Q: What does r2SCAN give for CoMn in Cmmm?
A: The G is 87.3 GPa, the elastic modulus (E) is 220 GPa, the negative ratio of transverse to axial strain is 0.26, the ρ is 7.98 g/cm3, the hydrostatic bulk modulus is 152 GPa and the universal anisotropy factor A_U is 1.8.

Q: What does r2SCAN give for CrNa3Pu2Se6 in C2/m?
A: The principal component of the electric field gradient at the chromium site is -0.65 ×10²¹ V/m², the asymmetry parameter of the electric field gradient at Cr is 0.76, the absolute value of eQV_zz/h at the chromium nucleus is 2.37 MHz and the highest pure quadrupole resonance frequency of chromium is 1.29 MHz.

Q: What does r2SCAN give for Mg2Si2AsP3 in C2?
A: The ⟨ħω_LO⟩ is 52 meV.

Q: What does r2SCAN give for CaOSZn in Pnma (300 K)?
A: The κ_L is 7.4 W/(m·K), the lattice thermal conductivity without isotope scattering is 7.6 W/(m·K), the lattice contribution to the thermal conductivity with 100 nm grains is 4.1 W/(m·K), the thermal diffusivity of the lattice is 3.6 mm²/s, the volumetric specific heat at constant volume is 2.04 MJ/(m³ K) and the heat-capacity-weighted anharmonic linewidth (% of frequency) is 1.6.

Task: estimate the r2SCAN result for Ge3IrNi4Y2 in P-4m2.
Answer: reflectivity (450 nm) 48 %, reflectivity (550 nm) 54 %, reflectivity (633 nm) 57 % and reflectivity (650 nm) 57 %

Q: What does PBEsol give for Rb2TlI3 in Immm (+1.5% biaxial strain in the (001) plane, other dimensions held)?
A: The computed E_g^dir is 3.279 eV.

Task: estimate the r2SCAN result for Ca5Si2As6 in Pbam.
Answer: electron band mass 0.18 mₑ

Task: estimate the HSE06 result for W2Mo2Se3Te5 in Cm (at 8 GPa).
Answer: computed energy gap 0.82 eV

Q: What does r2SCAN+rVV10 with HSE06 band edges give for monolayer MoSe2 on NbS2 (remark: this method failed a lab check: a barrier's change between two contacts, against spectra)?
A: The φ_Bn is 1.754 eV and the φ_Bp is 0.051 eV.

Q: What does HSE06 give for the point defect Al_Si in BaRh2Si9 in C2/c (8f site, fractional coordinates 0.13, 0.46, 0.39)?
A: The acceptor ionization energy (0/-1) is 0.00 eV and the charge-state transition level (0/-1) under the CBM is 0.34 eV.

Task: estimate the HSE06 result for Fe4PdPt3 in Pmmm.
Answer: volume per atom 14.2 Å³/atom

Task: estimate the r2SCAN+rVV10 shifted to the HSE06 gap result for Ca2Cl8NaPb in P2/m.
Answer: computed absorption onset relative to the band gap 0.07 eV, direct-transition absorption onset at α = 10 × 10⁴ cm⁻¹ 0.89 eV, α_dir(589 nm) 5.6 per μm and η_max of an ideal 0.5 μm thick solar cell (direct transitions only) 17.3 %

Q: What does r2SCAN give for O6P2Pd in C2/c?
A: The electron mass 16° off the [101] direction is 3.0 mₑ, the b-axis electron effective mass is 3.2 mₑ and the electron mass 19° off the [10−1] direction is 26 mₑ.

Q: What does r2SCAN+rVV10 give for a hexagonal LiPd (10-10)/tetragonal TiAlN2 (001) [rock salt (100)] junction?
A: The minimum interfacial distance is 2.25 Å.

Task: estimate the SevenNet-0 (machine-learned potential) result for Ti3NbMn4 in Fmmm.
Answer: volume per atom 13.6 Å³/atom

Q: What does r2SCAN give for 1T-PtTe2 (ε_biax = -1.6% in the (0001) plane) (remark: without LO-TO splitting)?
A: The top zone-centre optical mode is 175 cm^-1.